NbSn2Se6 (C2/m), at 2 GPa | rVV10 | average DOS within approximately ±0.2 eV of the Fermi level 0.257 states/eV per atom
defect chalcopyrite cadmium aluminum selenide (No. 82), free holes | r2SCAN with spin–orbit coupling | Seebeck coefficient (1e+18 cm⁻³ doping, 600 K) 757 μV K⁻¹ | Seebeck coefficient (1e+19 cm⁻³ doping, 600 K) 558 μV K⁻¹ | Seebeck coefficient (1e+20 cm⁻³ doping, 600 K) 362 μV K⁻¹ | Seebeck coefficient (1e+21 cm⁻³ doping, 600 K) 176 μV K⁻¹
Ba2CuO3 (No. 71) | HSE | volume 17 Å³/atom
Ag2GaGeS4 (No. 82) | r²SCAN | mean energy of the filled germanium 4s states measured from the Fermi level -8.56 eV | Ge 4p orbital occupancy per atom 1.9 | S 3p orbital occupancy per atom 4.7 | mean energy of the filled sulfur 3p states measured from the Fermi level -4.27 eV
Cs4Fe2O5 (No. 15) | HSE | volume 23 Å³/atom
MgV5O12 (P1) | r2SCAN+U | average vibrational frequency of the magnesium atoms 288 1/cm | average vibrational frequency of the vanadium atoms 363 1/cm | average vibrational frequency of the oxygen atoms 423 1/cm
C20H8O6 (No. 109) | r2SCAN+rVV10 | m*_DOS (electrons) 15 m₀ | electron effective density of states (Nc) at 300 K 1.5e+21 cm⁻³ | CB1–CB2 separation 0.00 eV | hole effective mass 5.0 m₀ | density of states effective mass of holes 11 m₀ | effective density of states in the valence band at 300 K 8.8e+20 cm⁻³
Ba4ScWReO12 (No. 160) | r²SCAN | CBM effective mass 2.40 m₀